Calculated properties

| formula | space group | case | functional | remark | electronic heat capacity coefficient γ [mJ/(mol K²)] |
|---|---|---|---|---|---|
| TiTa5 | P2_1/m | (001) face, 16.0 Å slab | PBEsol+DMFT | - | 24.060 |
| YTiB4 | P6/mmm | with the lattice vectors of YZrB4 | PBEsol+DMFT | - | 4.134 |
| W2Ru | I4/mmm | - | PBEsol+DMFT | - | 9.387 |
| IrCuS4 | Cmmm | - | PBEsol+DMFT | doubtful: the run may have ended in a false, metastable or unconverged electronic or spin state | 11.250 |
| ZrNb2C2 | Immm | - | PBEsol+DMFT | - | 3.825 |
| Rh4GaAl3 | P4/mmm | - | PBEsol+DMFT | - | 5.760 |
| BaCuSO | Pmmm | -0.75% axial strain in the [001] direction | PBEsol+DMFT | - | 4.456 |
| W3Mo2Ru | P4/mmm | - | PBEsol+DMFT | - | 19.152 |